First-principles data

With DFT (LDA), we obtain for the rubidium sodium indium iodide Rb$_2$NaInI$_4$ (P2/m) a cell volume (Z = 1) of 320.8 Å³.

With vdW-DF2, we obtain for HfMn2Cu2Zn (Imm2) a cell volume of 174.4 Å³ and a number of formula units Z of 2.

Calculations on TaRh2 (P63/mmc) with optPBE-vdW yield a cell volume of 93.34 Å³ and a number of formula units Z of 2.

Calculations on AgZrPd2 (P63/mmc) with PET-OMAD-S (machine-learned potential) yield a cell volume (Z = 2) of 140.0 Å³.

Calculations on CrFe$_{16}$CoMg$_6$O$_{31}$N (P1) with DFT-r2SCAN yield a cell volume of 594.2 Å³ and a number of formula units Z of 1.

Calculations on the strontium lead fluoride Sr$_5$Pb$_3$F (I4/mcm) with DFT-r2SCAN yield a cell volume (36 atoms) of 1216 Å³.

Calculations on ordered Zn$_{0.75}$Hg$_{0.25}$Te (P$\bar{4}$3m) with DFT-PBEsol yield a cell volume (8 atoms) of 234.5 Å³.

With DFT-r2SCAN, we obtain for tetragonal NaBH$_4$ (P4$_2$/nmc) a cell volume of 107.0 Å³ and a number of formula units Z of 2.

With DFT-PBE, we obtain for the Cu-In-Sn compound Cu$_4$In$_3$Sn (Pmm2) a cell volume of 147.0 Å³ and a number of formula units Z of 1.

With GFN1-xTB (tight binding), we obtain for CoNiSi4 (C2/m) a cell volume (24 atoms) of 340.2 Å³.

With r²SCAN+rVV10, we obtain for the sodium indium antimonide NaInSb$_4$ (F222) a cell volume (Z = 4) of 818.6 Å³.

Calculations on HgCd$_3$Te$_2$S$_2$ (Cm) with SevenNet-l3i5 (machine-learned potential) yield a cell volume of 498.9 Å³, a number of formula units Z of 2 and a volume per atom of 31.18 Å³.

With DFT-PBE, we obtain for the magnesium zinc sulfide MgZn$_3$S$_4$ (P$\bar{4}$3m) a cell volume of 167.1 Å³ and a number of formula units Z of 1.

With MACE-MPA-0 (machine-learned potential), we obtain for Al2CuAgO4 (P-6m2) a cell volume of 87.38 Å³, a number of formula units Z of 1 and a volume per atom of 10.92 Å³.

Calculations on the calcium cobalt silicide CaCoSi$_3$ (Cmmm) with DFT-r2SCAN yield a cell volume (20 atoms) of 333.0 Å³.

With DFT-r2SCAN, we obtain for NiGe2 (Cmce) a cell volume of 355.7 Å³ and a number of formula units Z of 8.